Formula, Symmetry, Method, B0 [GPa]
Ta3Ge, I-4, r2SCAN, 211
ordered Hf0.25Zr0.75Al2, P3m1, r2SCAN, 124
niobium diphosphide, C2/m, r2SCAN, 160
SrNi2V2O8, R-3, r²SCAN+U, 85
CaBe2P2, P-3m1, r2SCAN, 86
Cu2BeSnTe4, I-4, r²SCAN+rVV10, 57
TiV2Mo6, C2/m, r2SCAN, 235
Ba2MgCu3As4, P-4m2, r2SCAN, 67
Tl3Co(NO2)6, Fm-3, r²SCAN+U, 27
BaY2Se3, P-3m1, MACE-MPA-0 (machine-learned potential), 60
Sc2HfN3, P-3m1, r2SCAN, 232
Mn4Co8Ga3Si, R-3m, r2SCAN, 205